Formula	Space group	Functional	Result
VMo<sub>3</sub>	Immm	WC	unit cell volume (8 atoms) 118.9 Å³
IrRh2Co5	C2221	PET-OMat-S (machine-learned potential)	unit cell volume (32 atoms) 389.8 Å³
La2Al2Te	R-3m	PET-MAD-S 1.6 (machine-learned potential)	unit cell volume (hexagonal axes) 437.9 Å³; number of formula units Z 3
Sc<sub>2</sub>Te<sub>2</sub>S	R-3m	r2SCAN+rVV10	unit cell volume (hexagonal axes) 390.6 Å³; number of formula units Z 3